Computed values

[the learned potential PET-MAD (on structures that it relaxed and DFT didn't)] Y2Ca5Se8 (Immm), ion: Ca, by: vacancy: Ca vacancy migration barrier from a machine-learned potential = 1.44 eV, Ca vacancy migration barrier for 3D diffusion (machine-learning potential) = 1.44 eV